compound, symmetry, theory, result
Sc6SiSe5, C2/m, r2SCAN, mean Bader basin volume (Sc) 11.5 Å³; mean Bader basin volume (Si) 29.6 Å³; mean Bader basin volume (Se) 29.5 Å³
Hf5MoZn4, P4/mmm, r2SCAN, mean Bader basin volume (Hf) 16.3 Å³; mean Bader basin volume (Mo) 21.6 Å³; mean Bader basin volume (Zn) 19.0 Å³